formula, space group, theory, result
TiV2N, P4/nmm, DFT-r2SCAN, energy of formation -1.01 eV per atom
alpha-barium dichromate, -, DFT-r2SCAN, bulk over shear modulus 1.96; longitudinal sound speed 3.64 km/s; transverse sound speed 2.01 km/s; mean sound speed 2.24 km/s; Debye temperature 264 K; minimum lattice thermal conductivity 0.67 W/(m K)